Ti5Cr (Cmmm) | DFT-r2SCAN | C11 172 GPa | C12 61.0 GPa | C13 83.1 GPa | C22 170 GPa | C23 83.9 GPa | C33 148 GPa
NbMo2CN2 (Amm2) | SevenNet-0 (machine-learned potential) | lowest q = 0 optical phonon frequency ν_opt (minus sign if imaginary) 88.19 1/cm
amorphous silicon aluminum zinc barium oxide (Al/(Si+Al+Zn+Ba) = 0.23, Zn/(Si+Al+Zn+Ba) = 0.21, Ba/(Si+Al+Zn+Ba) = 0.11) | r2SCAN+rVV10 (remark: a learned potential made the glass) | minimum thermal conductivity at room temperature (Cahill-Pohl model) 0.94 W/(m·K) | high-T Cahill-Watson-Pohl minimum thermal conductivity 1.1 W/(m·K) | P-wave velocity VP 5.31 km s⁻¹ | transverse sound velocity 2.88 km s⁻¹
CoSb2O3Br2 (P-1) | r2SCAN+U+rVV10 | largest local spin moment inside an integration sphere 2.55 Bohr magnetons
WTi2Al3 (Amm2), -2.4% uniaxial strain along [001] | DFT-r2SCAN | longest W–X distance (X = first-shell neighbor) 2.866 Å | mean transverse normal strain 0.969 %
vanadium pentoxide (Cc) | DFT-r2SCAN | average on-site force constant of V 652 N/m | average on-site force constant of O 254 N/m
La4N2Se3 (C2/c), La self-interstitial | r2SCAN+rVV10 with HSE06 band edges (remark: further charges may be stable) | (+3/+2) CTL above the VBM 1.88 eV | (+3/+2) CTL below the CBM 0.51 eV | (+2/0) CTL above the VBM 2.27 eV | (+2/0) CTL below the CBM 0.11 eV
Hf3VFe8 (R3m) | DFT-r2SCAN | ΔHf -0.18 eV/atom